compound	space group	theory	result
C8H8N2S2	P21/c	r²SCAN+rVV10	electron effective mass along a direction 11° from [10−1] 2.0 m_e; electron effective mass along the b axis 8.5 m_e; effective mass of conduction electrons along a direction inclined 26° to the reciprocal lattice vector a* 30 m_e
KNa2Cl3	P-3m1	DFT (r2SCAN)	electron eff. mass (ab plane) 0.44 m_e; me* along c 0.43 m_e
UTl2Li2S4	C2/m	DFT (r2SCAN)	electron effective mass along the b axis 1.6 m_e; electron effective mass along a direction 22° from [101] 2.2 m_e; electron effective mass along a direction 16° from [10−1] 13 m_e
AgP3O9	C2221	DFT (r2SCAN)	me* along c 3.5 m_e; electron effective mass along the b axis 4.5 m_e; electron effective mass along a 5.6 m_e
Cs3Rb2NaCl6	C2/m	r²SCAN+rVV10	effective electron mass at 6° to the a direction 0.43 m_e; electron effective mass along the b axis 0.44 m_e; electron m* at 6° relative to the a–b plane normal 0.45 m_e
HfNiCsS3	P-1	DFT (r2SCAN)	electron effective mass along a direction 31° from [11−1] 2.1 m_e; electron effective mass along a direction 24° from [1−11] 3.8 m_e; electron effective mass at 18° from the b axis 18 m_e
BaAs2Te2Se6	P-1	r²SCAN+rVV10	electron effective mass along a direction 8° from [01−1] 0.31 m_e; electron effective mass along a direction 21° from [011] 1.1 m_e; effective mass of conduction electrons along a direction inclined 10° to the reciprocal lattice vector a* 4.1 m_e
NiMgCl4	Imma	r²SCAN+U	electron effective mass along a 2.1 m_e; electron effective mass along the b axis 7.0 m_e
Li2O2	P42/mnm	DFT (r2SCAN)	electron eff. mass (ab plane) 1.0 m_e; me* along c 2.1 m_e
Bi2O2S	C2/c	DFT (r2SCAN)	effective electron mass at 18° to the a direction 0.21 m_e; electron m* at 18° relative to the a–b plane normal 1.7 m_e; electron effective mass along the b axis 3.1 m_e
Ga2ZnTeSe3	P1	r²SCAN+rVV10	electron effective mass along a direction 9° from [11−1] 0.15 m_e; electron effective mass along a direction 4° from [1−10] 0.18 m_e; electron m* at 17° relative to the a–b plane normal 0.23 m_e
MnCuCsBr6	P1	r²SCAN+U+rVV10	electron effective mass at 10° from the b axis 7.8 m_e; effective mass of conduction electrons along a direction inclined 17° to the reciprocal lattice vector a* 16 m_e; electron m* at 9° relative to the a–b plane normal 50 m_e
Tl3Cd2VF9	P-3m1	r²SCAN+U	electron eff. mass (ab plane) 0.55 m_e; me* along c 0.52 m_e
PrNa3Cl6	R3	r²SCAN+rVV10	electron eff. mass (ab plane) 3.5 m_e; me* along c 10 m_e
EuLaGe2O7	C2	DFT (r2SCAN)	electron m* at 24° relative to the a–b plane normal 9.8 m_e; electron effective mass along the b axis 14 m_e; electron effective mass along a direction 7° from [10−1] 30 m_e
MgMnO2H2Cl2	P3m1	r²SCAN+U+rVV10	electron eff. mass (ab plane) 0.44 m_e; me* along c 0.37 m_e
K2In2B2P4O16(OH)2	P-1	DFT (r2SCAN)	electron effective mass along a direction 19° from [1−11] 0.51 m_e; electron effective mass along a direction 24° from [10−1] 0.63 m_e; electron effective mass along a direction 17° from [011] 0.76 m_e
RbCmO2	R-3m	DFT (r2SCAN)	electron eff. mass (ab plane) 0.44 m_e; me* along c 0.53 m_e
CeBaCl5	C2/c	r²SCAN+U	electron effective mass me* at 5° from c 44 m_e
Na2Mg2RuH8	Pbam	DFT (r2SCAN)	me* along c 0.46 m_e; electron effective mass along a 0.70 m_e; electron effective mass along the b axis 9.5 m_e
Na3PmTb2Te6	C2/m	r²SCAN+rVV10	electron effective mass along the b axis 0.39 m_e; electron effective mass along a 0.39 m_e; conduction-band effective mass normal to the (001) plane 0.60 m_e
ErNaP2S6	P-1	DFT (r2SCAN)	electron effective mass along a direction 7° from [01−1] 0.63 m_e; electron effective mass along a direction 10° from [1−1−1] 1.6 m_e; electron effective mass along a direction 23° from [111] 1.8 m_e
MnAgTlCl4	P21/m	r²SCAN+U+rVV10	effective mass of electrons in the [10−1] direction 0.44 m_e; electron effective mass along the b axis 0.60 m_e; electron effective mass along a direction 19° from [101] 0.70 m_e
NH8F5	I41/a	r²SCAN+rVV10	electron eff. mass (ab plane) 0.62 m_e; me* along c 0.63 m_e
C10H15Cl2N3Zn	P-1	r²SCAN+rVV10	electron effective mass along a direction 23° from [111] 3.8 m_e; electron effective mass along a direction 10° from [1−1−1] 6.9 m_e; electron effective mass along a direction 17° from [1−11] 20 m_e
Y2MoO10Se2	P-1	DFT (r2SCAN)	effective electron mass at 12° to the a direction 5.3 m_e; conduction-band effective mass 12° off the ac-plane normal 9.5 m_e
Ga2I3	P21/c	r²SCAN+rVV10	effective mass of conduction electrons along a direction inclined 26° to the reciprocal lattice vector a* 2.2 m_e; electron effective mass along the b axis 2.5 m_e; electron effective mass along a direction 6° from [10−1] 2.8 m_e
RuCuRbCl6	C2	r²SCAN+rVV10	effective mass of electrons in the [101] direction 12 m_e; electron effective mass along a direction 7° from [10−1] 23 m_e; electron effective mass along the b axis 26 m_e
C10H10Cl2N2Si	P-1	r²SCAN+rVV10	electron m* at 3° relative to the a–b plane normal 1.8 m_e; electron effective mass along a direction 2° from [110] 5.2 m_e; electron effective mass along a direction 4° from [1−10] 13 m_e
C6H4KN3O3S	P212121	r²SCAN+rVV10	electron effective mass along a 1.3 m_e
RhKTeO6	P312	DFT (r2SCAN)	electron eff. mass (ab plane) 20 m_e
RbSrVBr6	P-31c	r²SCAN+U+rVV10	electron eff. mass (ab plane) 9.0 m_e; me* along c 10 m_e